First-principles data

## In2CdF4 (I4/mmm)
GGA-PBEsol results
unit cell volume: 258.2 Å³
number of atoms in the cell: 14

## ilmenite-type CaSnO$_{3}$
rigid-ion Morse (force field) results
unit cell volume (hexagonal axes): 401.2 Å³
number of formula units Z: 6

## monoclinic Nb$_{3}$Se$_{5}$Cl$_{7}$ (P2$_{1}$/m)
rVV10 results
unit cell volume: 756.3 Å³
number of atoms in the cell: 30

## trigonal InSnO$_{3}$ (P$\bar{3}$1m)
r²SCAN results
unit cell volume: 171.4 Å³
number of formula units Z: 2
volume per atom: 17.14 Å³

## orthorhombic GeSi$_{3}$O$_{8}$ (Cmmm)
LDA results
unit cell volume (24 atoms): 191.3 Å³

## trigonal YSc$_{2}$N$_{3}$ (P$\bar{3}$m1)
MACE-MPA-0+D3(BJ) (machine-learned potential) results
unit cell volume: 73.89 Å³
number of formula units Z: 1

## trigonal MgHgSeTe (P3m1)
WC results
unit cell volume (4 atoms): 122.0 Å³
volume per atom: 30.51 Å³

## orthorhombic CdTiH$_{3}$F$_{3}$ (Pmmm)
GGA-PBEsol results
unit cell volume: 120.0 Å³
number of formula units Z: 1
volume per atom: 15.01 Å³